First-principles data

monoclinic tungsten diphosphide
functional: LDA
volume of the unit cell: 170.6 Å³
number of atoms in the cell: 12

ScZnIn in P63mc
functional: MACE-MPA-0 (machine-learned potential)
unit cell volume: 122.4 Å³
number of atoms in the cell: 6
volume per atom: 20.39 Å³

elpasolite cesium lithium lanthanum chloride
functional: r2SCAN+rVV10
cell volume (40 atoms): 1197 Å³
volume per atom: 29.92 Å³

SrNiMnAs2 in I-4m2
functional: SevenNet-0 (machine-learned potential)
volume of the unit cell: 191.7 Å³
number of atoms in the cell: 10

antiferrodistortive strontium titanium trioxide
functional: GGA-PBEsol
unit cell volume (20 atoms): 236.1 Å³

Sc4GeN3 in P63/mmc
functional: r2SCAN+rVV10
unit cell volume: 211.5 Å³
number of atoms in the cell: 16
volume per atom: 13.22 Å³

LaCo2SiN in Cmcm, #63
functional: r²SCAN
conventional cell volume (20 atoms): 280.2 Å³

B2AsSb in P-4m2, #115
functional: PET-OMat-S (machine-learned potential)
volume of the unit cell: 64.63 Å³
number of formula units Z: 1

ScNiIrAl in F-43m
functional: r²SCAN
conventional cell volume: 230.4 Å³
number of formula units Z: 4

Pd2InHf in P4/mmm, #123
functional: LDA
volume of the unit cell (Z = 1): 68.76 Å³

Ag2AlGaSe4 in I-4, #82
functional: PET-OMAD-S+D3(BJ) (machine-learned potential)
unit cell volume: 374.2 Å³
number of formula units Z: 2

Hf2TiS3Se3 in R3, #146
functional: r2SCAN+rVV10
volume of the unit cell (hexagonal axes): 614.8 Å³
number of atoms in the cell: 27